DFT results

Compound; Symmetry; Functional; Result
Rb₅Sb₂Br₂; #64; r²SCAN+rVV10; "ΔE_hull 24 meV per atom; cohesive energy E_c 2.58 eV atom⁻¹; density 3.73 g/cc; heat of formation with spin-orbit effects included -1.172 eV atom⁻¹"
CsRb2CaCl5; Immm; r²SCAN+rVV10; "ΔE_hull 24 meV per atom; cohesive energy E_c 3.73 eV atom⁻¹; density 2.81 g/cc"
Ca₂PbSnCl₈; #10; r²SCAN+rVV10; "ΔE_hull 50 meV per atom; cohesive energy E_c 3.82 eV atom⁻¹; density 3.28 g/cc; heat of formation with spin-orbit effects included -1.995 eV atom⁻¹"
Li₂Pu₂Br₇; #2; r²SCAN+rVV10; "ΔE_hull 139 meV per atom; cohesive energy E_c 3.64 eV atom⁻¹; density 3.61 g/cc; heat of formation with spin-orbit effects included -1.678 eV atom⁻¹"
Ba(SeH)F; #38; DFT-r2SCAN; "ΔE_hull 28 meV per atom; cohesive energy E_c 4.11 eV atom⁻¹; density 4.57 g/cc"
BaSrBr4; R-3m; r²SCAN+rVV10; "ΔE_hull 30 meV per atom; cohesive energy E_c 4.15 eV atom⁻¹; density 4.27 g/cc"
BaCuP; #187; DFT-r2SCAN; "ΔE_hull 0.0 meV per atom; cohesive energy E_c 3.99 eV atom⁻¹; density 5.53 g/cc"
C20H12Cl4N2O2; P-1; r²SCAN+rVV10; "ΔE_hull 329 meV per atom; cohesive energy E_c 5.16 eV atom⁻¹; density 1.66 g/cc"
Ba₂Ac₂Fe₄O₁₁; #65; r²SCAN+U; "ΔE_hull 0.0 meV per atom; density 7.33 g/cc; heat of formation with spin-orbit effects included -2.629 eV atom⁻¹"
Rb₄LaNd₃Se₈; #166; r²SCAN+rVV10; "ΔE_hull 1 meV per atom; density 4.93 g/cc"
Li₃VO₄·8H₂O; #1; r²SCAN+rVV10; "ΔE_hull 0.0 meV per atom; cohesive energy E_c 3.99 eV atom⁻¹; density 1.70 g/cc"
SrMgPH; #166; DFT-r2SCAN; "ΔE_hull 16 meV per atom; cohesive energy E_c 3.26 eV atom⁻¹; density 2.86 g/cc"
Cs₂KPbF₈; #10; DFT-r2SCAN; "ΔE_hull 66 meV per atom; cohesive energy E_c 3.44 eV atom⁻¹; density 4.29 g/cc; heat of formation with spin-orbit effects included -2.414 eV atom⁻¹"
C2H7O8P2Yb; P-1; r²SCAN+rVV10; "ΔE_hull 128 meV per atom; cohesive energy E_c 4.73 eV atom⁻¹; density 3.29 g/cc; heat of formation with spin-orbit effects included -1.543 eV atom⁻¹"
Ag₆Se₂ClF; #146; DFT-r2SCAN; "ΔE_hull 29 meV per atom; cohesive energy E_c 2.87 eV atom⁻¹; density 7.12 g/cc"
LaAsO₃; #160; DFT-r2SCAN; "ΔE_hull 136 meV per atom; cohesive energy E_c 5.60 eV atom⁻¹; density 4.31 g/cc"
KTlPuBr₆; #163; r²SCAN+U; "ΔE_hull 41 meV per atom; density 4.46 g/cc"
SrLaAlS₄; #11; DFT-r2SCAN; "ΔE_hull 28 meV per atom; cohesive energy E_c 5.10 eV atom⁻¹; density 3.66 g/cc"
Ca2BiHfO6; R3; DFT-r2SCAN; "ΔE_hull 74 meV per atom; cohesive energy E_c 5.75 eV atom⁻¹; density 6.69 g/cc; heat of formation with spin-orbit effects included -2.710 eV atom⁻¹"
C4H4N2O10V4Zn; Cmcm; r²SCAN+rVV10; "ΔE_hull 130 meV per atom; cohesive energy E_c 5.47 eV atom⁻¹; density 3.00 g/cc"
BaSrBiSbO₆; #146; DFT-r2SCAN; "ΔE_hull 21 meV per atom; cohesive energy E_c 4.79 eV atom⁻¹; density 7.08 g/cc; heat of formation with spin-orbit effects included -2.165 eV atom⁻¹"
V₃SeCl₇; #8; r²SCAN+U+rVV10; "ΔE_hull 63 meV per atom; density 3.20 g/cc"
Li₄Fe₂Ti₃V₃O₁₆; #1; r²SCAN+U; "ΔE_hull 37 meV per atom; density 4.06 g/cc"
NaCaPuCl₆; #163; r²SCAN+rVV10; "ΔE_hull 42 meV per atom; cohesive energy E_c 4.15 eV atom⁻¹; density 3.44 g/cc; heat of formation with spin-orbit effects included -2.477 eV atom⁻¹"